{"formula": "Bi2WO4(TeO3)2", "sg": "C2/c", "xc": "r²SCAN+rVV10 with HSE06 band edges", "p-type Fermi-level pinning energy relative to the valence band maximum [eV]": 1.17, "n-type doping limit below the CBM [eV]": 1.21}
{"formula": "Sr2ZnSn2OS6", "sg": "P-421m", "xc": "HSE06, corrected for spin-orbit coupling", "theoretical bandgap energy [eV]": 3.2, "expt.": "band gap 3.52 eV (tetragonal)"}
{"formula": "Ba2Zn2O2SeTe", "sg": "P3m1", "xc": "SOGGA", "remark": "doubtful: it includes the strain energy of another functional's geometry", "ΔHf [eV per atom]": -1.7}
{"formula": "HfGeSe", "sg": "P4/nmm", "case": "electron carriers", "xc": "HSE06 + SOC", "300 K Seebeck coefficient when doped to 1e+18 carriers per cubic centimeter [uV/K]": 13, "300 K Seebeck coefficient when doped to 1e+19 carriers per cubic centimeter [uV/K]": 10, "300 K Seebeck coefficient when doped to 1e+21 carriers per cubic centimeter [uV/K]": -49}